LaYCu<sub>2</sub>O<sub>4</sub> in P2/m, #10 by DFT (LDA) (remark: doubtful: the cell and its end members may not have kept one structure) → mixing energy relative to LaCuO<sub>2</sub> and YCuO<sub>2</sub> in the R-3m structure 16.00 meV atom⁻¹